Within rMS-RPBEl, Ba2Y2Ge2O (I4/mmm, tetragonal) is found to have a cell volume V (14 atoms) of 393.7 Å³ and a volume per atom of 28.12 Å³. the sodium gallium hydride NaGaH (R-3m, rhombohedral) was studied in WC, where its cell volume V (hexagonal axes, 18 atoms) equals 310.2 Å³.